First-principles data

Pd31Si12 (space group P321); DFT (r2SCAN); Pd 4d partial density of states at the Fermi level per eV per Pd atom 0.28; Si 3p partial density of states at the Fermi level per eV per Si atom 0.43
monoclinic LaCu3Si2 (lanthanum copper silicide) (space group C2/m, no. 12); DFT (r2SCAN); La 5d partial density of states at the Fermi level per eV per La atom 0.45; La 4f partial density of states at the Fermi level per eV per La atom 0.078; Cu 3d partial density of states at the Fermi level per eV per Cu atom 0.11; Si 3p partial density of states at the Fermi level per eV per Si atom 0.37
monoclinic Zr4Nb2C3Sb3 (space group C2/c, no. 15); DFT (r2SCAN); Zr 4d partial density of states at the Fermi level per eV per Zr atom 0.62; Nb 4d partial density of states at the Fermi level per eV per Nb atom 0.80; C 2p partial density of states at the Fermi level per eV per C atom 0.10; Sb 5s partial density of states at the Fermi level per eV per Sb atom 0.018; Sb 5p partial density of states at the Fermi level per eV per Sb atom 0.40
Hf3TiAs4 (space group P3m1); DFT (r2SCAN); Hf 5d partial density of states at the Fermi level per eV per Hf atom 0.48; Ti 3d partial density of states at the Fermi level per eV per Ti atom 0.99; As 4s partial density of states at the Fermi level per eV per As atom 0.004; As 4p partial density of states at the Fermi level per eV per As atom 0.047
tetragonal La2Pt4GeAs3 (space group P-4m2, no. 115); DFT (r2SCAN); La 5d partial density of states at the Fermi level per eV per La atom 0.34; La 4f partial density of states at the Fermi level per eV per La atom 0.084; Pt 5d partial density of states at the Fermi level per eV per Pt atom 0.29; Ge 4s partial density of states at the Fermi level per eV per Ge atom 0.075; Ge 4p partial density of states at the Fermi level per eV per Ge atom 0.31; As 4s partial density of states at the Fermi level per eV per As atom 0.052
monoclinic Ce4B2N5 (space group C2/m, no. 12); DFT (r2SCAN); Ce 5d partial density of states at the Fermi level per eV per Ce atom 0.18; Ce 4f partial density of states at the Fermi level per eV per Ce atom 1.32; B 2p partial density of states at the Fermi level per eV per B atom 0.12; N 2p partial density of states at the Fermi level per eV per N atom 0.036
hexagonal La3AgIn3Ge2 (lanthanum silver indium germanide) (space group P-62m, no. 189); DFT (r2SCAN); Ge 4p partial density of states at the Fermi level per eV per Ge atom 0.39
hexagonal Ti4AuSnN2 (titanium gold tin nitride) (space group P-6m2, no. 187); DFT (r2SCAN); Ti 3d partial density of states at the Fermi level per eV per Ti atom 0.81; Au 5d partial density of states at the Fermi level per eV per Au atom 0.15; Sn 5s partial density of states at the Fermi level per eV per Sn atom 0.025; Sn 5p partial density of states at the Fermi level per eV per Sn atom 0.10; N 2p partial density of states at the Fermi level per eV per N atom 0.049
Ti4PtIn (space group C2/m); DFT (r2SCAN); Ti 3d partial density of states at the Fermi level per eV per Ti atom 0.73; Pt 5d partial density of states at the Fermi level per eV per Pt atom 0.34; In 5s partial density of states at the Fermi level per eV per In atom 0.046; In 5p partial density of states at the Fermi level per eV per In atom 0.25
triclinic NiPd2Zn9 intermetallic (space group P-1, no. 2); DFT (r2SCAN); Ni 3d partial density of states at the Fermi level per eV per Ni atom 0.54; Pd 4d partial density of states at the Fermi level per eV per Pd atom 0.16; Zn 3d partial density of states at the Fermi level per eV per Zn atom 0.006
Ni3PtGa3Al (space group R3); DFT (r2SCAN); Ni 3d partial density of states at the Fermi level per eV per Ni atom 0.35; Pt 5d partial density of states at the Fermi level per eV per Pt atom 0.17; Ga 4s partial density of states at the Fermi level per eV per Ga atom 0.037; Ga 4p partial density of states at the Fermi level per eV per Ga atom 0.18; Al 3p partial density of states at the Fermi level per eV per Al atom 0.18
orthorhombic SrCaPdCu intermetallic (space group Amm2, no. 38); DFT (r2SCAN); Sr 4d partial density of states at the Fermi level per eV per Sr atom 0.47; Ca 3d partial density of states at the Fermi level per eV per Ca atom 0.29; Pd 4d partial density of states at the Fermi level per eV per Pd atom 0.11; Cu 3d partial density of states at the Fermi level per eV per Cu atom 0.044